DFT results

Within r²SCAN, the (100) surface of ZnV2O4 [Fd-3m] is found to have a r2SCAN E$_{ads}$(NH$_3$, molecular) of -1.29 eV.
The (001) surface plane of tetragonal MnLaSi [P4/nmm] was studied in r²SCAN, where its r2SCAN E$_{ads}$(NH$_3$, molecular) equals -0.70 eV.
Within r²SCAN, the (101) surface plane of orthorhombic Co$_3$Cr$_3$Ta$_6$C$_2$ [Imm2] is found to have a r2SCAN E$_{ads}$(NH$_3$, molecular) of -1.40 eV.